triclinic C$_6$H$_6$ClO$_2$PSn (P$\bar{1}$) was studied in r2SCAN+rVV10, where its single-crystal elastic constant C11 equals 48.0 GPa, its single-crystal elastic constant C12 equals 8.8 GPa, its single-crystal elastic constant C13 equals 8.6 GPa, its single-crystal elastic constant C22 equals 19.7 GPa, its single-crystal elastic constant C23 equals 12.2 GPa and its single-crystal elastic constant C33 equals 20.9 GPa. Within DFT-r2SCAN, Ca2RhF8 (C2/m) is found to have a single-crystal elastic constant C44 of 24.9 GPa, a single-crystal elastic constant C55 of 51.0 GPa, a single-crystal elastic constant C66 of 13.9 GPa, a single-crystal elastic constant C15 of -8.3 GPa, a single-crystal elastic constant C25 of 13.3 GPa and a single-crystal elastic constant C35 of 0.6 GPa.